Calculated properties

Formula, Symmetry, System, Theory, Result
intermetallic Ca₃Cu₂, P4/mbm, "Pt_Cu defect, site fraction 1/12", HSE06, substitution energy E_sub -2.15 eV
C13H17N3O, Cc, -, HSE06, calculated min. direct gap 5.79 eV; calculated Eg^SOC 5.77 eV